Simulation summary

Cd3STe2 (#186) | DFT-PBEsol | unit cell volume (12 atoms): 370.1 Å³
CdZnSSe (#156) | Stillinger-Weber (force field) | unit cell volume: 94.40 Å³ | number of atoms in the cell: 4 | volume per atom: 23.60 Å³
Nd2SnS4 (#122) | DFT (r2SCAN) | unit cell volume (28 atoms): 646.2 Å³
Sr2Ag3In (#8) | DFT (r2SCAN) | unit cell volume: 319.1 Å³ | number of atoms in the cell: 12
Cd3Zn4Se7 (#160) | PET-OMat-S (machine-learned potential) | unit cell volume (hexagonal axes, 42 atoms): 1102 Å³
CuAl6 (#12) | EAM (force field) | unit cell volume: 206.3 Å³ | number of atoms in the cell: 14
NaLiTiO3 (#12) | hybrid DFT (HSE06) | unit cell volume (Z = 4): 241.0 Å³
Rb2Y6ThHf3O18 (#11) | r2SCAN+rVV10 | unit cell volume: 863.4 Å³ | number of atoms in the cell: 60
Ga2Al2N3As (#156) | PET-OMat-S (machine-learned potential) | unit cell volume: 107.8 Å³ | number of atoms in the cell: 8
Cs3RbAu2P2 (#6) | r2SCAN-L | unit cell volume: 272.7 Å³ | number of formula units Z: 1 | volume per atom: 34.09 Å³
Ni2NbAl (#225) | HSE06+D3 | unit cell volume (Z = 4): 200.6 Å³ | volume per atom: 12.54 Å³
NbTaMo4 (#156) | DFT-PBEsol | unit cell volume: 95.85 Å³ | number of formula units Z: 1
As4Te3S3 (#8) | r2SCAN+D3(BJ) | unit cell volume: 505.3 Å³ | number of formula units Z: 2
PbGeS2 (Pmc21) | optB88-vdW | unit cell volume (8 atoms): 199.4 Å³
α-sodium metavanadate (#15) | DFT-PBE | unit cell volume (Z = 8): 593.3 Å³
LaBi3In4O12 (#6) | DFT (r2SCAN) | unit cell volume: 277.6 Å³ | number of atoms in the cell: 20